Ga2Al2BAs5 [R3m], (11-20) surface, 3.9 Å film
functional: r2SCAN+rVV10
computed smallest direct gap: 2.017 eV

beta-CaB4O7, oxygen self-interstitial, growth conditions giving the lowest defect formation energy
functional: r2SCAN with HSE06 band edges
remark: further charges may be stable
formation energy with Fermi level in mid gap: 4.23 eV

Y6SnAs2Te3 [C2/m]
functional: r2SCAN+rVV10
elastic constant (C44): 71.6 GPa
elastic constant (C55): 37.5 GPa
elastic constant (C66): 32.4 GPa
elastic constant (C15): 19.4 GPa
elastic constant (C25): -9.4 GPa
elastic constant (C35): -7.0 GPa

Cd6TeS4Se [Cm]
functional: r2SCAN meta-GGA
energy of mixing from Cd6S5Se and Cd6Te5Se in the Cm structure: 18.88 meV/atom